Calculated properties

1. RbSn2Cl5 (rubidium tin chloride) (I4/mcm): HSE06 calculated minimum direct band gap 3.88 eV
2. CoVO4 (cobalt vanadium oxide) (I-4): r2SCAN+U density 2.45 g/cm^3, ΔE vs. competing phases 116 meV per atom